First-principles data

Calculations on LiSn(CO₃)(PO₄) in P2₁/m, No. 11 with r2SCAN yield a density of states effective mass for electrons of 0.76 m₀, a Nc at room temperature of 1.7e+19 cm⁻³, an energy separation to the next conduction band of 0.84 eV, an effective mass of a hole (m*h) of 14 m₀, a hole DOS effective mass of 20 m₀ and a NV (300 K) of 2.2e+21 cm⁻³. Calculations on Cs₂TlCd₂F₇ in I4/mmm, No. 139 with r2SCAN yield an energy above the hull (EAH) of 26 meV atom⁻¹, a cohesive energy of 3.54 eV/atom, a density ρ of 5.91 g/cm³ and a SOC-corrected formation energy of -2.544 eV/atom. Calculations on GdMnCl₆ in C2, No. 5 with r2SCAN+U+rVV10 yield an intralayer hole effective mass of 2.9 m₀, a hole DOS effective mass of 2.0 m₀, a NV (300 K) of 7.2e+19 cm⁻³, a splitting between the top valence band and the next same-spin band of 0.83 eV and an energy offset to the valence-band maximum of the other spin channel of 0.81 eV. Calculations on Sc₂NiGe in P2₁/m, No. 11 with r2SCAN yield a compression modulus of 101 GPa. With r2SCAN, we obtain for a neutral silver vacancy defect (VAg) in Ag₂Al₂SeS₃ in C2, No. 5 (silver-rich environment) an energy of formation with atoms fixed at their unrelaxed positions of 1.42 eV. With r2SCAN with HSE06 band edges, we obtain for nitrogen on the oxygen site (NO) in double perovskite Ba₂InNbO₆ (remark: further charges may be stable) a 0–0 transition energy for electron capture starting from charge state 0 of 3.31 eV, a Franck–Condon shift for electron capture at charge 0 of 1.20 eV, a ⟨ħω⟩ (e⁻ capture, initial q = 0) of 53 meV, a Huang–Rhys factor (lower bound) for electron capture in the 0 charge state of 22.8, a classical activation energy for non-radiative electron capture by a centre of charge 0 of 0.92 eV and a luminescence band maximum for radiative capture of an electron by the defect with charge 0 of 2.11 eV. With DD-r2SCANH with spin-orbit coupling, we obtain for Mg3ZnS4 in I-42m a minimum direct energy gap less the fundamental gap with the dielectric-dependent hybrid DD-r²SCANH of 0.00 eV. Calculations on Sr₃Pd₄Bi₄ in Immm, No. 71 with r2SCAN+rVV10 yield a density of states at the Fermi energy including spin-orbit interaction of 0.45 per eV per atom. Calculations on Fr₃Hg₂F₉ in P-3m1, No. 164 with r2SCAN shifted to the HSE06 gap yield a no(589 nm) of 0.53 and a nc(589 nm) of 0.74. With r2SCAN shifted to the HSE06 gap, we obtain for Fr2Ga2As2O7 in Imm2 a refractive index n (λ → ∞) of 1.75, a high-frequency dielectric constant ε∞ of 3.06, a refractive index at 589 nm of 1.78, a long-wavelength birefringence of 0.036, a birefringence at 589 nm of 0.040 and a reciprocal dispersive power of 36. With r2SCAN+rVV10, we obtain for amorphous Ge73Ga18Ta9 oxide (remark: a learned potential made the glass) a glass-limit thermal conductivity at room temperature from Cahill's formula of 0.69 W m⁻¹ K⁻¹, a Cahill–Pohl κ_min in the high-temperature limit of 0.74 W m⁻¹ K⁻¹, a compressional wave velocity of 3.73 km s⁻¹ and a shear wave velocity of 2.17 km s⁻¹. With r2SCAN+U, we obtain for FeScF5 in P21/c a compression modulus of 37 GPa.